Calculated properties

Within r²SCAN, Li4PbCrO6 (C2) is found to have a ⟨V_Bader⟩(Li) of 3.1 Å³, a ⟨V_Bader⟩(Pb) of 13.5 Å³, a ⟨V_Bader⟩(Cr) of 6.8 Å³ and a ⟨V_Bader⟩(O) of 14.2 Å³. NbMoC2 (P-6m2) was studied in r²SCAN, where its average volume per atom equals 10.9 Å³/atom. Within r²SCAN, BaNd2NiO5 (Immm) (remark: 4f moments left out) is found to have a total magnetic moment per atom of 0.00 μ_B/atom. Sr2Pd6Si (R-3m) was studied in r²SCAN, where its absorption cross section per particle volume (C_abs/V) for a small sphere immersed in water, 400 to 700 nm equals 17 μm²/μm³ and its absorption cross section per particle volume (C_abs/V) for a small sphere immersed in water, 700 to 1350 nm equals 6.0 μm²/μm³. orthorhombic MgTi2O5 (001) on cubic GeTe (111) was studied in r²SCAN+rVV10 with HSE06 band edges, where its Ev(MgTi2O5) - Ev(GeTe) equals -3.57 eV and its Ec(MgTi2O5) - Ec(GeTe) equals 0.600 eV. Zr6RhZn (R-3) was studied in r²SCAN, where its principal component of the electric field gradient at the zirconium site equals 11.8 ×10²¹ V/m², its asymmetry parameter η of the Zr EFG tensor equals 0.52, its Zr quadrupolar coupling constant CQ (absolute value) equals 50.1 MHz, its highest ν_NQR(Zr) equals 14.3 MHz, its principal component of the electric field gradient at the rhodium site equals 4.41 ×10²¹ V/m² and its asymmetry parameter η of the Rh EFG tensor equals 0.00. The O_C–O_C complex in 4H-SiC was studied in HSE06, where its Eb (positive if bound) for O_C (q = +1) + O_C (q = +1) → (O_C–O_C) (q = +2) equals 1.38 eV, its Eb (positive if bound) for O_C (q = 0) + O_C (q = 0) → (O_C–O_C) (q = 0) equals 1.33 eV and its Eb (positive if bound) for O_C (q = 0) + O_C (q = 0) + e⁻ → (O_C–O_C) (q = -1) equals 1.40 eV. Within rev-vdW-DF2, Zr2WMoS8 (Pmm2) is found to have an average volume per atom of 19.8 Å³/atom.